Calculated properties

HSEsol gives orthorhombic zinc tin nitride [#33] a unit cell volume of 210.1 Å³ and a number of formula units Z of 4.

rSCAN gives rutile germania [#136] a unit cell volume of 55.74 Å³ and a number of atoms in the cell of 6.